Simulation summary

## tantalum iron cobalt silicide (TaFeCoSi) (F4̄3m, No. 216)
PBEsol results
magnetic moment: 1.99 μB per formula unit

## Sr-Eu-Al compound Sr₂EuAl (P4mm, No. 99)
r2SCAN+SOC results
remark: another spin order may be lower
magnetic moment: 7.52 μB per formula unit

## NbSeF3 (R3m)
r2SCAN+D4 results
magnetic moment: 0.00 μB per formula unit

## MgGeAs₂ (Pna2₁, No. 33)
r2SCAN results
magnetic moment: 0.00 μB per formula unit